DFT results

Task: estimate the SG4 result for LaTaO4 in Cmc21.
Answer: cell volume V (24 atoms) 324.2 Å³

Q: What does GGA-PBE give for ZrSnGe3SiN8 in Pm?
A: The cell volume V (Z = 1) is 192.7 Å³.